HSE gives Li2ZnSiO4 [No. 7] a cell volume V (Z = 2) of 164.0 Å³.
r²SCAN gives BaSn(BO3)2 [P63/m] a cell volume V of 258.2 Å³ and a number of formula units Z of 2.
r²SCAN gives Y2MnGa3 [No. 194] a cell volume V of 232.9 Å³ and a number of formula units Z of 2.
r²SCAN predicts that BaSr3Mg2P4 [No. 8] has a cell volume V (20 atoms) of 558.2 Å³.